Fe4IrAl5 in P4/mmm, +0.8% biaxial strain in the (001) plane / PBEsol / computed energy gap 0.00 eV